Calculated properties

Crystal & Space group & Method & Remark & Result \\
\hline
Hf2Pt2GaBi & P-4m2 & PET-OMat-S+D3(BJ) (machine-learned potential) & - & volume of the conventional unit cell 124.5 Å³; number of formula units Z 1 \\
orthorhombic Au$_5$Mo & Cmmm, #65 & GGA-PBEsol & not the ground state & unit cell volume (Z = 2) 202.2 Å³ \\
Ni3Fe2GeO8 & R-3m & r2SCAN+U & - & cell volume V (hexagonal axes) 428.4 Å³; number of atoms in the cell 42 \\
orthorhombic ordered AlP$_{0.5}$As$_{0.5}$ & Pmn2$_1$, #31 & GFN1-xTB (tight binding) & - & conventional cell volume (8 atoms) 171.6 Å³ \\